Computed values

compound & space group & method & electronic permittivity behind the polarons \\
\hline
mercury tin selenide (Hg2SnSe4) & I-4, No. 82 & perturbation theory for the dielectric response (r²SCAN) & 9.54 \\